{"formula": "RbLi2Be2F7", "sg": "P2_1/c", "xc": "r2SCAN", "cell volume per atom [Å3/atom]": 12.4}
{"formula": "(120) TiNi5Pt5ZnAl8 surface", "sg": "I-4", "xc": "r2SCAN", "r2SCAN molecular adsorption energy of CH4 [eV]": -0.29}
{"formula": "LiTlHPO3", "sg": "C2", "case": "carbon atom occupying an oxygen lattice site (C_O), Wyck. 4c, x/a = 0.14, y/b = 0.19, z/c = 0.27", "xc": "r2SCAN+rVV10 with HSE06 band edges", "unpaired-spin count for q = +3": 1, "unpaired-spin count for q = +2": 0.00, "unpaired-spin count for q = +1": 1, "unpaired-spin count for q = 0": 0.00, "unpaired-spin count for q = -1": 1, "unpaired-spin count for q = -2": 0.00}
{"formula": "corundum-type indium sesquioxide", "case": "phosphorus atom occupying an indium lattice site (P_In), site fraction 1/16", "xc": "r2SCAN+rVV10", "ΔE_sub [eV]": 2.35}
{"formula": "(110) cubic caesium silver iron chloride surface", "case": "14.3 Å thick film", "xc": "r2SCAN", "remark": "not the ground state", "net magnetic moment μ [μB per atom]": 0.50}
{"formula": "4H-SiC", "sg": "P63mc", "case": "P on C's site next to interstitial C", "xc": "HSE06", "remark": "P_C–C_i(0) is lower with its parts further apart", "μ_spin(q = 0) [μB]": 1}
{"formula": "LaIrGe", "sg": "I41md", "xc": "r2SCAN", "NN Ir–Ge separation [Å]": 2.45, "NN La–Ir separation [Å]": 3.12}
{"formula": "ScMgAl", "sg": "P6_3/mmc", "xc": "r2SCAN", "ε1 at 633 nm": -1.9, "absorptive part ε2 of the complex permittivity for 633 nm light": 14}